Computed values

1. MnTe2Zn (P-4m2): r²SCAN+rVV10 and PBEsol+U frequency of the highest polar LO mode 220 cm^-1
2. CaCoO5Te (C2/c): r²SCAN+U and HSE06 frequency of the highest polar LO mode 796 cm^-1